Calculated properties

Formula; Space group; Method; Unit cell volume (10 atoms) [Å³]
Y2Pt4CuSi3; P-4m2; DFT-r2SCAN; 171.8